First-principles data

| formula | symmetry | functional | remark | result |
|---|---|---|---|---|
| Sc4Hf3O12 | R3 | DFT-PBE | - | unit cell volume (hexagonal axes, Z = 3) 671.5 Å³; volume per atom 11.78 Å³ |
| Ba2PrNbO6 | R-3 | DFT-r2SCAN | - | unit cell volume (hexagonal axes, 30 atoms) 481.5 Å³ |
| Cu6Ge | R-3 | DFT-r2SCAN | - | cell volume V (hexagonal axes, Z = 3) 250.7 Å³ |
| SrRhGa | P4/nmm | MACE-MPA-0 (machine-learned potential) | - | unit-cell volume 148.0 Å³; number of formula units Z 2; volume per atom 24.66 Å³ |
| ZrW2Cr3N6 | P312 | MS-PBEl | doubtful | volume of the unit cell (Z = 1) 119.2 Å³ |
| Tb3GaS2 | C2/m | DFT-HSE06 | - | cell volume 548.4 Å³; number of formula units Z 4; volume per atom 22.85 Å³ |
| LiTi2N3 | C2/c | DFT-r2SCAN | - | cell volume V 223.0 Å³; number of atoms in the cell 24 |
| Mo3O7F2 | Cmcm | DFT-r2SCAN | - | unit-cell volume 675.4 Å³; number of formula units Z 4 |
| NbMo3Se7Te | P3m1 | r2SCAN+D3(BJ) | - | unit-cell volume (Z = 1) 256.7 Å³; volume per atom 21.39 Å³ |
| LuZnTlC2 | P-4m2 | rev-vdW-DF2 | - | cell volume V (Z = 1) 90.35 Å³ |
| ZrCuH3 | Cmcm | DFT-r2SCAN | - | cell volume 163.0 Å³; number of formula units Z 4 |
| Al3Cu2 | P-3m1 | SevenNet-l3i5 (machine-learned potential) | - | volume of the unit cell (5 atoms) 74.61 Å³ |
| Ge3TaC | Pm-3m | DFT-r2SCAN | - | unit cell volume (5 atoms) 76.04 Å³ |
| AuScAs2O7 | C2 | DFT-r2SCAN | - | unit cell volume (22 atoms) 292.4 Å³; volume per atom 13.29 Å³ |
| Sc8As3PS4 | R-3m | DFT-r2SCAN | - | conventional cell volume (hexagonal axes) 908.6 Å³; number of formula units Z 3 |
| alpha-molybdenum diboride | P6/mmm | DFT-PBEsol | - | unit cell volume (Z = 1) 25.92 Å³ |
| YAgZn10 | Pmmm | DFT-r2SCAN | - | volume of the unit cell (Z = 1) 194.0 Å³ |
| Mg5Se4Te | R3m | r2SCANh+SOC | - | volume of the unit cell (hexagonal axes) 827.3 Å³; number of atoms in the cell 30; volume per atom 27.58 Å³ |
| PdCuSn4 | P4/mmm | DFT-HSE06 | - | unit cell volume (6 atoms) 135.1 Å³; volume per atom 22.51 Å³ |
| CrV2O6 | C2 | r2SCAN+U | - | unit-cell volume (36 atoms) 463.0 Å³ |
| BaSrZnP2 | Cmc2_1 | DFT-PBEsol | - | unit cell volume (20 atoms) 517.4 Å³ |
| Cs3RbAu2AsP | Pm | DFT (LDA) | - | unit-cell volume (8 atoms) 253.8 Å³ |
| Na3WO3F3 | R3 | DFT-PBEsol | - | unit cell volume (hexagonal axes) 401.1 Å³; number of formula units Z 3 |
| LiAlTe2 | I-42d | r2SCAN+rVV10 | - | unit cell volume (16 atoms) 474.6 Å³ |
| Au2Si | Cmcm | DFT-HSE06 | - | cell volume 234.0 Å³; number of atoms in the cell 12 |
| AcAg2BS4 | I222 | DFT-r2SCAN | - | volume of the conventional unit cell 322.6 Å³; number of formula units Z 2; volume per atom 20.16 Å³ |
| BaRh2IrGa4 | R-3m | DFT-r2SCAN | - | volume of the unit cell (hexagonal axes) 451.7 Å³; number of formula units Z 3 |
| AgCuAsO4 | I-4 | DFT-HSE06 | doubtful: it relaxed to a cell whose proportions differ from the given one's by over 8% | conventional cell volume 202.7 Å³; number of formula units Z 2 |
| ScMnPdPt | Pmmm | DFT-r2SCAN | - | unit-cell volume 64.32 Å³; number of formula units Z 1; volume per atom 16.08 Å³ |
| MgHg2Zn2S5 | C222_1 | DFT-PBEsol | - | conventional cell volume 890.3 Å³; number of formula units Z 4 |
| Pd2In | Pnma | PET-OMAD-S (machine-learned potential) | - | unit cell volume 194.1 Å³; number of formula units Z 4 |
| 1T-platinum(IV) selenide | - | optB88-vdW | doubtful: it relaxed to a cell whose proportions differ from the given one's by over 8% | unit cell volume (3 atoms) 66.15 Å³ |